First-principles data

tetragonal YNbO4 (I41/a), F on O's site
functional: r2SCAN with HSE06 band edges
ZPL energy for hole capture by the 0 charge state: 4.12 eV
reorganisation energy λ for hole capture by a centre of charge 0: 0.98 eV
mean phonon energy Eph for capture of a hole by the 0 charge state: 73 meV
emission peak energy for radiative hole capture in charge state 0: 3.14 eV
spectral width of the emission at T = 300 K (h⁺ capture, initial q = 0): 0.67 eV

pyrochlore lanthanum hafnate, V_{O}, 48f site at (0.42, 0.12, 0.12)
functional: r2SCAN with HSE06 band edges
remark: further charges may be stable
ZPL energy for hole capture by the +1 charge state: 3.69 eV
reorganisation energy λ for hole capture by a centre of charge +1: 1.09 eV
mean phonon energy Eph for capture of a hole by the +1 charge state: 49 meV
Huang–Rhys factor S (lower bound, hole capture, q = +1): 22.1
classical hole capture barrier (q = +1): 1.54 eV
emission peak energy for radiative hole capture in charge state +1: 2.60 eV

La3YO6 (R-3, No. 148), Cl_{O}, 18f site at (0.03, 0.21, 0.41)
functional: r2SCAN with HSE06 band edges
ZPL energy for hole capture by the 0 charge state: 4.77 eV
reorganisation energy λ for hole capture by a centre of charge 0: 0.99 eV
mean phonon energy Eph for capture of a hole by the 0 charge state: 44 meV
Huang–Rhys factor S (lower bound, hole capture, q = 0): 22.7
classical hole capture barrier (q = 0): 3.60 eV
emission peak energy for radiative hole capture in charge state 0: 3.78 eV

LaZnPO (P4/nmm), O on P's site
functional: r2SCAN with HSE06 band edges
ZPL energy for hole capture by the -1 charge state: 0.87 eV
reorganisation energy λ for hole capture by a centre of charge -1: 0.41 eV
mean phonon energy Eph for capture of a hole by the -1 charge state: 27 meV
Huang–Rhys factor S (lower bound, hole capture, q = -1): 15.1
classical hole capture barrier (q = -1): 0.13 eV
emission peak energy for radiative hole capture in charge state -1: 0.46 eV

tetragonal scheelite bismuth vanadate, Sn_{Bi}
functional: r2SCAN with HSE06 band edges
ZPL energy for hole capture by the -1 charge state: 1.87 eV
reorganisation energy λ for hole capture by a centre of charge -1: 0.75 eV
mean phonon energy Eph for capture of a hole by the -1 charge state: 53 meV
Huang–Rhys factor S (lower bound, hole capture, q = -1): 14.1
emission peak energy for radiative hole capture in charge state -1: 1.12 eV

K3NbSe4 (Pnma), W on Nb's site
functional: r2SCAN+rVV10 with HSE06 band edges
ZPL energy for hole capture by the 0 charge state: 1.65 eV
reorganisation energy λ for hole capture by a centre of charge 0: 0.31 eV
mean phonon energy Eph for capture of a hole by the 0 charge state: 26 meV
Huang–Rhys factor S (lower bound, hole capture, q = 0): 11.7
classical hole capture barrier (q = 0): 1.47 eV
emission peak energy for radiative hole capture in charge state 0: 1.34 eV

ZnWO3F2 (Cmcm, No. 63), H_{i}
functional: r2SCAN with HSE06 band edges
ZPL energy for hole capture by the 0 charge state: 4.08 eV
reorganisation energy λ for hole capture by a centre of charge 0: 0.93 eV
mean phonon energy Eph for capture of a hole by the 0 charge state: 95 meV
Huang–Rhys factor S (lower bound, hole capture, q = 0): 9.8
classical hole capture barrier (q = 0): 2.67 eV
emission peak energy for radiative hole capture in charge state 0: 3.15 eV

SrGaTaO5 (C2/c, No. 15), Ti_{Ta}
functional: r2SCAN with HSE06 band edges
zero-phonon line energy E_ZPL for capture of an electron by the defect with charge 0: 4.11 eV
Franck-Condon shift dFC for capture of an electron by a center of charge 0: 1.24 eV
average phonon energy for electron capture in charge state 0: 58 meV
Huang–Rhys factor (lower bound) for electron capture in the 0 charge state: 21.4
classical energy barrier to non-radiative electron capture by the defect in charge state 0: 1.67 eV
vertical emission energy for radiative electron capture by the 0 state: 2.87 eV

lanthanum aluminate (LaAlO3) (Cmcm, No. 63), V_{O}, 8f site at (0, 0.31, 0.09)
functional: r2SCAN with HSE06 band edges
zero-phonon line energy E_ZPL for capture of an electron by the defect with charge +2: 3.39 eV
Franck-Condon shift dFC for capture of an electron by a center of charge +2: 1.49 eV
average phonon energy for electron capture in charge state +2: 51 meV
Huang–Rhys factor (lower bound) for electron capture in the +2 charge state: 29.1
classical energy barrier to non-radiative electron capture by the defect in charge state +2: 0.61 eV
vertical emission energy for radiative electron capture by the +2 state: 1.90 eV

Tm4O4(BO3)Cl (P21/c, No. 14), O_{i}
functional: r2SCAN with HSE06 band edges
zero-phonon line energy E_ZPL for capture of an electron by the defect with charge -1: 3.84 eV
Franck-Condon shift dFC for capture of an electron by a center of charge -1: 1.58 eV
average phonon energy for electron capture in charge state -1: 64 meV
Huang–Rhys factor (lower bound) for electron capture in the -1 charge state: 24.7
classical energy barrier to non-radiative electron capture by the defect in charge state -1: 0.80 eV
vertical emission energy for radiative electron capture by the -1 state: 2.25 eV

BaSr4Au2O8 (I4/mmm), V on Sr's site
functional: r2SCAN with HSE06 band edges
ZPL energy for hole capture by the 0 charge state: 1.79 eV
reorganisation energy λ for hole capture by a centre of charge 0: 0.69 eV
mean phonon energy Eph for capture of a hole by the 0 charge state: 59 meV
Huang–Rhys factor S (lower bound, hole capture, q = 0): 11.7
emission peak energy for radiative hole capture in charge state 0: 1.10 eV

Li2Pt(IO3)6 (P3, No. 143), H_{i}
functional: r2SCAN with HSE06 band edges
remark: further charges may be stable
ZPL energy for hole capture by the 0 charge state: 2.31 eV
reorganisation energy λ for hole capture by a centre of charge 0: 1.01 eV
mean phonon energy Eph for capture of a hole by the 0 charge state: 59 meV
Huang–Rhys factor S (lower bound, hole capture, q = 0): 17.2
classical hole capture barrier (q = 0): 0.42 eV
emission peak energy for radiative hole capture in charge state 0: 1.30 eV

YSnF7 (P21/c, No. 14), Sb_{Sn}
functional: r2SCAN with HSE06 band edges
ZPL energy for hole capture by the -1 charge state: 5.14 eV
reorganisation energy λ for hole capture by a centre of charge -1: 1.83 eV
mean phonon energy Eph for capture of a hole by the -1 charge state: 60 meV
Huang–Rhys factor S (lower bound, hole capture, q = -1): 30.4
classical hole capture barrier (q = -1): 1.49 eV
emission peak energy for radiative hole capture in charge state -1: 3.31 eV

Sr2ZnS3 (Pnma, No. 62), V_{S}, on the 4c site with fractional coordinates (0.37, 0.25, 0.57)
functional: r2SCAN with HSE06 band edges
remark: further charges may be stable
ZPL energy for hole capture by the +1 charge state: 1.76 eV
reorganisation energy λ for hole capture by a centre of charge +1: 1.14 eV
mean phonon energy Eph for capture of a hole by the +1 charge state: 21 meV
Huang–Rhys factor S (lower bound, hole capture, q = +1): 53.7
classical hole capture barrier (q = +1): 0.09 eV
emission peak energy for radiative hole capture in charge state +1: 0.62 eV

In2GaF5 (C2/c, No. 15), Sn_{Ga}
functional: r2SCAN+rVV10 with HSE06 band edges
zero-phonon line energy E_ZPL for capture of an electron by the defect with charge 0: 1.59 eV
Franck-Condon shift dFC for capture of an electron by a center of charge 0: 1.05 eV
average phonon energy for electron capture in charge state 0: 34 meV
Huang–Rhys factor (lower bound) for electron capture in the 0 charge state: 31.2
classical energy barrier to non-radiative electron capture by the defect in charge state 0: 0.07 eV

InSbSe (Pm), Se vacancy, site 1b at 0.08 0.5 0.81
functional: r2SCAN+rVV10 with HSE06 band edges
ZPL energy for hole capture by the -1 charge state: 1.14 eV
reorganisation energy λ for hole capture by a centre of charge -1: 0.15 eV
mean phonon energy Eph for capture of a hole by the -1 charge state: 15 meV
Huang–Rhys factor S (lower bound, hole capture, q = -1): 9.9
classical hole capture barrier (q = -1): 1.59 eV
emission peak energy for radiative hole capture in charge state -1: 0.98 eV

aluminum nitride (AlN), Ru_{Al}
functional: r2SCAN with HSE06 band edges
ZPL energy for hole capture by the 0 charge state: 2.96 eV
reorganisation energy λ for hole capture by a centre of charge 0: 0.72 eV
mean phonon energy Eph for capture of a hole by the 0 charge state: 79 meV
Huang–Rhys factor S (lower bound, hole capture, q = 0): 9.1
classical hole capture barrier (q = 0): 1.74 eV
emission peak energy for radiative hole capture in charge state 0: 2.24 eV

Ge(TeO3)2 (P21/c, No. 14), Sb_{Ge}
functional: r2SCAN with HSE06 band edges
ZPL energy for hole capture by the -1 charge state: 3.54 eV
reorganisation energy λ for hole capture by a centre of charge -1: 1.50 eV
mean phonon energy Eph for capture of a hole by the -1 charge state: 42 meV
classical hole capture barrier (q = -1): 0.69 eV
emission peak energy for radiative hole capture in charge state -1: 2.04 eV
spectral width of the emission at T = 300 K (h⁺ capture, initial q = -1): 0.72 eV

Sr4Cu2O7 (P21/c, No. 14), F_{O}, on the 4e position, fractional coordinates 0.31, 0.73, 0.19
functional: r2SCAN with HSE06 band edges
remark: further charges may be stable
ZPL energy for hole capture by the 0 charge state: 1.27 eV
reorganisation energy λ for hole capture by a centre of charge 0: 0.34 eV
mean phonon energy Eph for capture of a hole by the 0 charge state: 47 meV
Huang–Rhys factor S (lower bound, hole capture, q = 0): 7.2
classical hole capture barrier (q = 0): 0.64 eV
emission peak energy for radiative hole capture in charge state 0: 0.93 eV

brannerite-type cadmium metavanadate, Cd_{V}
functional: r2SCAN with HSE06 band edges
ZPL energy for hole capture by the -3 charge state: 2.00 eV
reorganisation energy λ for hole capture by a centre of charge -3: 0.57 eV
mean phonon energy Eph for capture of a hole by the -3 charge state: 45 meV
Huang–Rhys factor S (lower bound, hole capture, q = -3): 12.6
classical hole capture barrier (q = -3): 0.89 eV
emission peak energy for radiative hole capture in charge state -3: 1.43 eV

ordered LiTa0.25Nb0.75O3 (R3, No. 146), Ti_{Nb}, at (0, 0, 0.86), Wyckoff 3a
functional: r2SCAN with HSE06 band edges
zero-phonon line energy E_ZPL for capture of an electron by the defect with charge 0: 3.99 eV
Franck-Condon shift dFC for capture of an electron by a center of charge 0: 1.32 eV
average phonon energy for electron capture in charge state 0: 57 meV
Huang–Rhys factor (lower bound) for electron capture in the 0 charge state: 23.3
vertical emission energy for radiative electron capture by the 0 state: 2.67 eV

calcium metavanadate (CaV2O6) (C2/m, No. 12), N_{O}, crystallographic site 4i, (x, y, z) = (0.25, 0, 0.4)
functional: r2SCAN with HSE06 band edges
remark: further charges may be stable
ZPL energy for hole capture by the -1 charge state: 2.28 eV
reorganisation energy λ for hole capture by a centre of charge -1: 0.86 eV
mean phonon energy Eph for capture of a hole by the -1 charge state: 65 meV
Huang–Rhys factor S (lower bound, hole capture, q = -1): 13.2
classical hole capture barrier (q = -1): 0.60 eV
emission peak energy for radiative hole capture in charge state -1: 1.43 eV

K3Al2As3 (P21/m, No. 11), Mg_{Al}
functional: r2SCAN+rVV10 with HSE06 band edges
remark: further charges may be stable
zero-phonon line energy E_ZPL for capture of an electron by the defect with charge 0: 1.65 eV
Franck-Condon shift dFC for capture of an electron by a center of charge 0: 0.36 eV
average phonon energy for electron capture in charge state 0: 26 meV
Huang–Rhys factor (lower bound) for electron capture in the 0 charge state: 13.8
classical energy barrier to non-radiative electron capture by the defect in charge state 0: 1.15 eV
vertical emission energy for radiative electron capture by the 0 state: 1.29 eV

zinc oxide (ZnO) (F-43m, No. 216), Cr_{Zn}
functional: r2SCAN with HSE06 band edges
remark: further charges may be stable
ZPL energy for hole capture by the +1 charge state: 1.73 eV
reorganisation energy λ for hole capture by a centre of charge +1: 1.01 eV
mean phonon energy Eph for capture of a hole by the +1 charge state: 63 meV
Huang–Rhys factor S (lower bound, hole capture, q = +1): 16.0
classical hole capture barrier (q = +1): 0.13 eV
emission peak energy for radiative hole capture in charge state +1: 0.71 eV

ordered Mg0.4Zn0.6Se0.2S0.8 (I-4m2, No. 119), F_{S}, Wyckoff 4f, x = 0, y = 0.5, z = 0.64
functional: r2SCAN with HSE06 band edges
ZPL energy for hole capture by the -1 charge state: 2.43 eV
reorganisation energy λ for hole capture by a centre of charge -1: 1.06 eV
mean phonon energy Eph for capture of a hole by the -1 charge state: 22 meV
Huang–Rhys factor S (lower bound, hole capture, q = -1): 48.3
classical hole capture barrier (q = -1): 0.44 eV
emission peak energy for radiative hole capture in charge state -1: 1.37 eV

Dy2O3 (Ia-3), Sb on Dy's site, site 8a at 0 0 0
functional: r2SCAN with HSE06 band edges
zero-phonon line energy E_ZPL for capture of an electron by the defect with charge +1: 2.74 eV
Franck-Condon shift dFC for capture of an electron by a center of charge +1: 1.08 eV
average phonon energy for electron capture in charge state +1: 55 meV
Huang–Rhys factor (lower bound) for electron capture in the +1 charge state: 19.6
vertical emission energy for radiative electron capture by the +1 state: 1.66 eV

gallium vanadate (GaVO4) (C2/m, No. 12), Co_{Ga}
functional: r2SCAN with HSE06 band edges
remark: further charges may be stable
zero-phonon line energy E_ZPL for capture of an electron by the defect with charge +1: 2.42 eV
Franck-Condon shift dFC for capture of an electron by a center of charge +1: 0.51 eV
average phonon energy for electron capture in charge state +1: 86 meV
Huang–Rhys factor (lower bound) for electron capture in the +1 charge state: 5.9
vertical emission energy for radiative electron capture by the +1 state: 1.91 eV

molybdenum trioxide-II (P21/m, No. 11), Ni_{Mo}
functional: DD-RSH-CAM
remark: further charges may be stable
zero-phonon line energy E_ZPL for capture of an electron by the defect with charge 0: 2.43 eV
Franck-Condon shift dFC for capture of an electron by a center of charge 0: 1.70 eV
average phonon energy for electron capture in charge state 0: 121 meV
classical energy barrier to non-radiative electron capture by the defect in charge state 0: 0.08 eV

BaPr2Sc2O7 (P42/mnm, No. 136), Zr_{Pr}
functional: r2SCAN with HSE06 band edges
ZPL energy for hole capture by the 0 charge state: 4.78 eV
reorganisation energy λ for hole capture by a centre of charge 0: 1.16 eV
mean phonon energy Eph for capture of a hole by the 0 charge state: 58 meV
Huang–Rhys factor S (lower bound, hole capture, q = 0): 20.0
classical hole capture barrier (q = 0): 2.84 eV
emission peak energy for radiative hole capture in charge state 0: 3.62 eV

KPt2S3 (R-3m, No. 166), F_{S}
functional: r2SCAN with HSE06 band edges
zero-phonon line energy E_ZPL for capture of an electron by the defect with charge +1: 1.10 eV
Franck-Condon shift dFC for capture of an electron by a center of charge +1: 0.48 eV
average phonon energy for electron capture in charge state +1: 24 meV
Huang–Rhys factor (lower bound) for electron capture in the +1 charge state: 20.3
classical energy barrier to non-radiative electron capture by the defect in charge state +1: 0.20 eV
vertical emission energy for radiative electron capture by the +1 state: 0.62 eV

barium magnesium disilicate (Ba2MgSi2O7) (C2/c, No. 15), N_{O}, on the 4e position, fractional coordinates 0, 0.33, 0.25
functional: r2SCAN with HSE06 band edges
zero-phonon line energy E_ZPL for capture of an electron by the defect with charge 0: 3.87 eV
Franck-Condon shift dFC for capture of an electron by a center of charge 0: 1.32 eV
average phonon energy for electron capture in charge state 0: 74 meV
Huang–Rhys factor (lower bound) for electron capture in the 0 charge state: 18.0
vertical emission energy for radiative electron capture by the 0 state: 2.55 eV

magnesium oxide (MgO), Fe_{i}
functional: DD-RSH-CAM
remark: further charges may be stable
ZPL energy for hole capture by the +1 charge state: 5.64 eV
reorganisation energy λ for hole capture by a centre of charge +1: 1.63 eV
mean phonon energy Eph for capture of a hole by the +1 charge state: 64 meV
Huang–Rhys factor S (lower bound, hole capture, q = +1): 25.5
classical hole capture barrier (q = +1): 2.46 eV
emission peak energy for radiative hole capture in charge state +1: 4.01 eV